Computed values

Na2GeOS2 (Cmc21, #36) by r²SCAN -> electron DOS effective mass 0.43 m0, conduction band effective density of states N_c at room temperature 7e+18 cm^-3, energy offset of the second conduction band from the first 1.72 eV, hole effective mass m_h* 1.9 m0, density of states effective mass of holes 1.9 m0, N_V (300 K) 6.8e+19 cm^-3
Na4PdU3N8 (C2/m) by r²SCAN -> nitrogen 2p occupation number per atom 3.8, band center ε_2p − E_VBM of occupied N states -2.72 eV
V3SrO9 (C2221, #20) by r²SCAN+U (remark: the magnetic order is undecided) -> largest atomic magnetic moment 0.37 μ_B, μ_0M 0.05 T, magnetic energy difference ΔE = E_other − E_FM (lowest-energy other order) 0.0 meV per magnetic atom
Bi2TaHf3As2 (P3m1, #156) by HSE -> calculated band gap 0.00 eV
NaCaAlF6·H2O (P21/c, #14) by r²SCAN -> K/μ 2.02, longitudinal elastic wave velocity (v_l) 6.24 km s⁻¹, S-wave velocity V_S 3.40 km s⁻¹, v_m 3.80 km s⁻¹, θ_D 522 K, theoretical minimum κ_L 1.5 W m⁻¹ K⁻¹
ordered Na2Sn0.5Ge0.5BrCl3 (P1, #1) by r²SCAN+rVV10 -> formation energy per atom -1.56 eV atom⁻¹
IrNi2Ta (Amm2, #38) by r²SCAN -> mean imaginary dielectric constant ε₂ due to interband transitions at wavelengths of 800 to 2500 nm 40
SrGe2Br5Cl (Cm, #8) by rVV10 -> electron band mass 0.66 m0
AgTl3K2Br6 (C2/m, #12) by HSE -> calculated band gap 3.48 eV
Mg3K2SiAs4 (C222, #21) by HSE -> calculated E_g^dir 2.01 eV, calculated band gap in the presence of spin-orbit coupling 1.57 eV
IrRu2O6 (P321, #150) by HSE -> calculated energy gap for one spin direction 1.41 eV
CaSr2Ba3O6 (C2/m, #12), at 300 K by r²SCAN -> lattice thermal conductivity along the a axis within a single 100 nm grain 1.8 W m⁻¹ K⁻¹, phonon thermal conductivity in the b direction inside one 100 nm grain 1.7 W m⁻¹ K⁻¹, grain-interior phonon thermal conductivity parallel to c at 100 nm grain size 1.8 W m⁻¹ K⁻¹